First-principles data

Compound	Symmetry	Case	Theory	Remark	Result
SrZnSbH	P3m1	-	DFT-HSE06	-	heat of formation -0.70 eV atom⁻¹
K3CeSn2Se6	C2/m	-	r2SCAN+rVV10	-	volume-normalized absorption cross section of a small nanosphere in water (400–700 nm) 6.1 μm²/μm³; volume-normalized absorption cross section of a small nanosphere in water (700–1350 nm) 6.5 μm²/μm³
Ta2O3(TeO3)2	P21/c, monoclinic	F_O center, 4e site at (0.28, 0.07, 0.91), most favorable growth conditions for the defect	r2SCAN with HSE06 band edges	further charges may be stable	defect formation energy E^f for a mid-gap Fermi level 0.01 eV
C10H17N3O5	P-1, triclinic	-	r2SCAN+rVV10	-	⟨V_Bader⟩(C) 8.4 Å³; ⟨V_Bader⟩(H) 4.4 Å³; ⟨V_Bader⟩(O) 17.3 Å³; ⟨V_Bader⟩(N) 13.9 Å³